cubic GaLi3N2 (Ia-3) by HSE06 => calculated bandgap energy 3.8 eV [experimental value: optical gap = 4.15 eV (optical absorbance)]